compound, symmetry, case, method, remark, result
BaSrIn2O6, "Fm-3m, cubic", -, MACE-MPA-0 (machine-learned potential), doubtful: the cell and its end members may not have kept one structure, energy of mixing from BaInO3 and SrInO3 in the Pm-3m structure 2.999 meV/atom
barium molybdate(VI), "P21/m, monoclinic", holes, r2SCAN+SOC, -, Seebeck coefficient at 900 K (doping 1e+18 per cm³) 838 μV/K; Seebeck coefficient at 900 K (doping 1e+19 per cm³) 640 μV/K; Seebeck coefficient at 900 K (doping 1e+20 per cm³) 441 μV/K; Seebeck coefficient at 900 K (doping 1e+21 per cm³) 242 μV/K
La2Ni3AlSn4, "P-4m2, tetragonal", -, r²SCAN, -, field gradient Vzz (La) 5.54 ×10²¹ V/m²; field gradient's asymmetry (La) 0.49; quadrupole coupling size (La) 27.6 MHz; highest NQR line (La) 5.77 MHz; field gradient Vzz (Al) -1.47 ×10²¹ V/m²; field gradient's asymmetry (Al) 0.00
AgAuBr4, "C2/c, monoclinic", -, r2SCAN+rVV10, -, nearest neighbours (Au–Br) 2.46 Å; nearest neighbours (Ag–Br) 2.70 Å
LiTf, "P21/c, monoclinic", -, r2SCAN+rVV10 shifted to the HSE06 gap, -, refractive index at 589 nm (at 6° from a) 1.46; refractive index at 589 nm (along b) 1.48; refractive index at 589 nm (nearly perpendicular to the ab plane) 1.49
Ag4Au4SeS3, "Cm, monoclinic", -, r²SCAN, -, formation energy -0.10 eV/atom
CoSc3O6, "R-3, rhombohedral", -, r²SCAN, -, shear modulus 87 GPa; Young's modulus 226 GPa
SrNi(PO4)2, "C2/m, monoclinic", -, r2SCAN+U, -, volume 11.9 Å³/atom
La8CoRuIr2, P2/m, 99Ru Mössbauer spectrum, r²SCAN, -, isomer shift against Ru metal (Ru) 0.38 mm/s; quadrupole coupling (Ru) 0.38 mm/s; field gradient Vzz (Ru) 4.86 ×10²¹ V/m²; field gradient's asymmetry (Ru) 0.22
Mg3In2GaAs3Se3, "P3m1, trigonal", -, HSE06, -, calculated band gap 0.41 eV
K4Mg2PbSn, "Amm2, orthorhombic", -, r²SCAN, -, energy above hull 0.0 meV/atom; cohesive energy 1.86 eV/atom; density 2.79 g/cm³; formation energy with spin-orbit coupling -0.253 eV/atom
(NH4)2VOF4, Pna21, "(110) surface, ending in H (out of NH2O) over NHO (out of NH2O) and HF, from the bulk band edges", HSE06, -, surface electron affinity 2.23 eV